Simulation summary

crystal & symmetry & theory & result \\
\hline
Zn2VO3(PO4) & Cm & DFT-r2SCAN & shear modulus 34.0 GPa; Young's modulus 93.3 GPa; Poisson ratio 0.37; density 4.33 g/cm³; hydrostatic bulk modulus 110 GPa; universal anisotropy index 2.4 \\
triclinic Li$_{4}$Mn$_{3}$Fe(BO$_{3}$)$_{4}$ & P1 & r²SCAN+U & shear modulus 44 GPa; Young's modulus 116 GPa \\